compound; space group; method; result
HoOCl; P4/nmm; r2SCAN meta-GGA; "unit cell volume 99.54 Å³; number of formula units Z 2"
CdVO3; Pnma; r2SCAN+U; unit cell volume (20 atoms) 268.6 Å³
La₄In₂O; I4/mmm; BLYP; "unit cell volume 445.5 Å³; number of formula units Z 2"
SrBi6O4(PO4)4; P-1; r2SCAN meta-GGA; "unit cell volume 425.6 Å³; number of atoms in the cell 31"
C₆H₄Cl₅NSTe₂; P1̄; r2SCAN+rVV10; unit cell volume (Z = 2) 666.9 Å³
Au2CdZn; P4/mmm; HSE06 hybrid DFT; unit cell volume (4 atoms) 69.67 Å³
TiAlB₄; P6/mmm; r2SCAN meta-GGA; unit cell volume (12 atoms) 101.9 Å³
LaAsO₄; I4₁/amd; HSE06 hybrid DFT; unit cell volume (24 atoms) 358.5 Å³
Na3TlSe; I4/mmm; r2SCAN+rVV10; unit cell volume (20 atoms) 524.8 Å³
SrPr₂Sc₂O₇; I4/mmm; r2SCAN meta-GGA; "unit cell volume (Z = 2) 337.2 Å³; volume per atom 14.05 Å³"
Pt₂GeSi; Pmn2₁; DFT (PBEsol); "unit cell volume (8 atoms) 124.5 Å³; volume per atom 15.56 Å³"
Sc₄Ir₇Ge₆; Im3̄m; r2SCAN meta-GGA; unit cell volume (34 atoms) 540.6 Å³
SrMg₄Si₃; P4/mmm; DFT (PBEsol); "unit cell volume 173.5 Å³; number of atoms in the cell 8; volume per atom 21.69 Å³"
MgGeO₃ ilmenite; -; DFT (PBEsol); unit cell volume (hexagonal axes, Z = 6) 293.4 Å³
LaRu₂FeO₆; R3; PET-OMat-S (machine-learned potential); unit cell volume (hexagonal axes, 30 atoms) 356.1 Å³
YNi2Ga3; P6/mmm; r2SCAN meta-GGA; unit cell volume (Z = 1) 92.16 Å³